amorphous Al2O3, Te on Al's site, mean over sites; HSE06 (remark: this method failed its lab check; a learned potential made the glass); effective Hubbard correlation energy U of the defect in the +2 charge state: -0.52 eV; effective Hubbard correlation energy U of the defect in the +1 charge state: 3.33 eV